Simulation summary

CsCuCl2Br in Cmcm was studied in PET-OMat-S (machine-learned potential), where its conventional cell volume equals 618.1 Å³ and its number of formula units Z equals 4.
Within r2SCAN+rVV10, Tl2CdCl4 in P4/mmm is found to have a volume of the conventional unit cell of 218.5 Å³, a number of atoms in the cell of 7 and a volume per atom of 31.22 Å³.
hexagonal BaSrZn4 intermetallic in P6/mmm, hexagonal was studied in DFT (PBEsol), where its unit cell volume equals 152.3 Å³ and its number of formula units Z equals 1.
Within r2SCAN meta-GGA, orthorhombic hafnium germanide HfGe2 in Fddd, orthorhombic is found to have a volume of the unit cell of 421.9 Å³, a number of atoms in the cell of 24 and a volume per atom of 17.58 Å³.
Within r2SCAN+rVV10, monoclinic rubidium indium sulfide RbIn3S5 in P2/m, monoclinic is found to have a conventional cell volume of 662.3 Å³ and a number of atoms in the cell of 27.
orthorhombic copper scandium sulfide Cu3ScS4 in Cmmm, orthorhombic was studied in DFT (PBEsol), where its unit cell volume (Z = 2) equals 242.7 Å³.
Pb3BiAuSeS4 in Cm was studied in rev-vdW-DF2, where its cell volume equals 537.0 Å³, its number of atoms in the cell equals 20 and its volume per atom equals 26.85 Å³.
Within PET-MAD-S 1.6 (machine-learned potential), tetragonal gold aluminum telluride AuAlTe2 in I4/mcm, tetragonal is found to have a conventional cell volume of 413.3 Å³ and a number of formula units Z of 4.
Within r2SCAN meta-GGA, HfZr3O8 in P422 is found to have a volume of the unit cell (12 atoms) of 133.4 Å³.
Within DFT-LDA, orthorhombic SrYAl2 intermetallic in Amm2, orthorhombic is found to have a cell volume (8 atoms) of 206.5 Å³.
tetragonal lanthanum cobalt germanide LaCoGe6 in P4/mmm, tetragonal was studied in DFT (PBEsol), where its volume of the conventional unit cell equals 150.7 Å³, its number of atoms in the cell equals 8 and its volume per atom equals 18.84 Å³.
Within DFT (PBEsol), face-centered cubic Pb is found to have a volume of the unit cell of 121.1 Å³ and a number of atoms in the cell of 4.
Within PET-OMAD-S (machine-learned potential), cubic Mg3Bi intermetallic in Pm-3m, cubic is found to have a cell volume of 95.10 Å³, a number of atoms in the cell of 4 and a volume per atom of 23.77 Å³.
Within PET-OMat-S (machine-learned potential), MgYCu2Si2 in P-3m1 is found to have a volume of the conventional unit cell of 99.58 Å³, a number of atoms in the cell of 6 and a volume per atom of 16.60 Å³.
monoclinic magnesium mercury selenide MgHg2Se3 in Cm, monoclinic was studied in PET-OMat-S (machine-learned potential), where its unit cell volume equals 353.2 Å³ and its number of formula units Z equals 2.
orthorhombic cerium nickel gallium arsenide CeNi2GaAs in Fmm2, orthorhombic was studied in DFT (PBE), where its unit cell volume equals 342.4 Å³, its number of atoms in the cell equals 20 and its volume per atom equals 17.12 Å³.
Within r2SCAN meta-GGA, InSi in Cccm is found to have a volume of the conventional unit cell (160 atoms) of 3768 Å³ and a volume per atom of 23.55 Å³.
orthorhombic zinc manganese oxide ZnMn11O16 in C222, orthorhombic was studied in r2SCAN+U, where its unit cell volume (56 atoms) equals 626.6 Å³.
tetragonal tantalum nickel silicide TaNi6Si in P4/mmm, tetragonal was studied in DFT (PBEsol), where its unit cell volume equals 89.28 Å³ and its number of atoms in the cell equals 8.
Within HSE06+D3, Al2GaTe3 in C2/m is found to have a unit cell volume (24 atoms) of 756.4 Å³ and a volume per atom of 31.52 Å³.
monoclinic Li3PSeS3 in Cm, monoclinic was studied in DFT (PBE), where its cell volume equals 333.4 Å³ and its number of formula units Z equals 2.
Within r2SCAN meta-GGA, post-perovskite NaIrO3 is found to have a unit-cell volume (Z = 4) of 223.2 Å³.
Within HSE06 hybrid DFT, rhombohedral barium lithium arsenide BaLi4As2 in R-3m, rhombohedral is found to have a volume of the unit cell (hexagonal axes) of 430.5 Å³ and a number of formula units Z of 3.
Within r2SCAN meta-GGA, tetragonal Ca5Bi2OSe in P4/mmm, tetragonal is found to have a unit cell volume of 243.0 Å³ and a number of atoms in the cell of 9.